Computed values

vdW-DF-cx predicts that brannerite-type zinc metavanadate (C2/m) ([001] axis strained by +2%, remaining dimensions unchanged) (remark: doubtful) has an average electron effective mass of 1.68 m₀.
r2SCAN+rVV10 gives YPmTl<sub>2</sub>Se<sub>4</sub> (P2/m) an average electron effective mass of 0.84 m₀.
DFT (r2SCAN) predicts that NaMgPO<sub>4</sub> (sodium magnesium phosphate) (Pnma) has an average electron effective mass of 0.49 m₀.
r2SCAN+rVV10 predicts that KRbCl<sub>2</sub>F<sub>2</sub> (Cmcm) has an average electron effective mass of 1.64 m₀.
r2SCAN+rVV10 predicts that BTeF (R3m) has an average electron effective mass of 0.34 m₀.
r2SCAN+U predicts that Sr4Ni3O9 (P321) has an average electron effective mass of 7.70 m₀.
hybrid DFT (HSE06) gives Ag<sub>2</sub>SrSiO<sub>3</sub>Se (P1) (remark: doubtful) an average electron effective mass of 0.27 m₀.
r2SCAN+D3(BJ) gives C<sub>2</sub>I<sub>4</sub>O<sub>2</sub>Pt<sub>2</sub> (C2/c) ((001) in-plane biaxial strain of -1.5%) (remark: doubtful) an average electron effective mass of 1.98 m₀.
r2SCAN+U predicts that CrBa<sub>2</sub>SbO<sub>6</sub> (Fm-3m) has an average electron effective mass of 0.59 m₀.
DFT (r2SCAN) gives Li2MnSiSe4 (I-42m) (+2.25% biaxial strain in the (001) plane, other dimensions held) an average electron effective mass of 1.64 m₀.
r2SCAN+U predicts that VNbO<sub>4</sub> (C2) has an average electron effective mass of 0.68 m₀.
DFT (r2SCAN) gives CaCuTiP<sub>3</sub>O<sub>12</sub> (R3c) an average electron effective mass of 8.70 m₀.